According to DFT (r2SCAN), Ba2SnS3F2 in Pnma has a volume of the conventional unit cell of 769.3 Å³, a number of atoms in the cell of 32 and a volume per atom of 24.04 Å³.
At the DFT (r2SCAN) level, orthorhombic Ba$_2$LuO$_5$ in Pmmn, orthorhombic shows a volume of the conventional unit cell (Z = 2) of 267.2 Å³.